At the r2SCAN+rVV10 level, PrSF(001) on top of Si(110), coincidence cell 4 shows a work of separation per unit area of 1.01 J/m^2, a shortest nearest-neighbour distance across the interface of 2.28 Å and an interface dipole potential of -0.268 eV.
According to r2SCAN, Ir2SbAsSe2 [No. 4] (-0.75% uniaxial strain along [001]) has a volume of 18.9 A^3/atom.
According to Meep, on r2SCAN+rVV10 with the gap of HSE06, chalcopyrite ZnSnAs2 has a photomask dense-line image contrast of 91.8 % and a reticle-induced offset in best focus between two pitches of 10.0 nm.
At the r2SCAN level, Cs3Rb2IrO6 [No. 12] shows a closest Ir–O contact distance of 1.91 Å, a closest Cs–O contact distance of 2.83 Å and a closest Rb–O contact distance of 2.85 Å.
At the PBEsol level, Mg2Cd2HgTe5 [No. 160] (at 3 GPa) (remark: without LO-TO splitting) shows an ω_max(Γ) of 290 cm⁻¹.
At the r2SCAN level, Ba(BF4)2 [C2/m] shows a m*h,b of 8.9 mₑ and a hole band mass in a direction inclined at 5° to [100] of 18 mₑ.
At the r2SCAN level, ZnGa3As4 [No. 121] shows a DOS at EF of 0.30 per eV per atom.
According to r2SCAN+rVV10, BaP [No. 61] has a mean on-site force constant Φii of Ba of 67 N/m and a mean on-site force constant Φii of P of 104 N/m.
According to PBEsol, Hf4CN [No. 119] has a softest optical mode frequency at q = 0 (negative if unstable) of 120.4 cm⁻¹, a phonon-limited in-plane resistivity ρab at 300 K of 25.59 μΩ cm, a c-axis ρe-ph at 300 K of 23.79 μΩ cm, a λe-ph of 0.325 and an electronic MFP λe (T = 300 K) of 6.766 nm.
According to r2SCAN, Y5Ag2In4 [No. 55] has an In 5p PDOS per atom integrated over occupied states of 2.4 and a mean energy of the filled indium 5p states measured from the Fermi level of -2.09 eV.
According to r2SCAN, spodiosite-type Ca2(PO4)Cl (at 600 K) has a lattice thermal conductivity (κl) along [100] of 1.4 W/m-K, a lattice thermal conductivity along the b axis of 2.2 W/m-K and a lattice part of the thermal conductivity along c of 1.5 W/m-K.
At the r2SCAN+U level, RaY2Mn2O7 [No. 139] shows a net magnetization of 0.67 Bohr magnetons per atom.
At the r2SCAN level, InCrS2 [No. 8] shows an effective mass of electrons of 1.30 mₑ.
At the HISS level, LaCo3Pd2 [No. 65] (-2% uniaxial strain along [010]) shows a calculated energy band gap of 0.00 eV.
At the HSE06 level, a Cl interstitial defect in glassy Ge33.33O66.67 (mean over sites) (remark: this method missed its lab check; a learned potential made the glass) shows an ε_vert(0→-1) − E_VBM of 4.73 eV and a vertical (Franck–Condon) 0 → -1 transition level below the CBM of 0.51 eV.
At the HSE06 level, Si on Ga's site in zinc-blende GaAs [F-43m] shows a total magnetic moment in charge state +1 of 0 Bohr magnetons.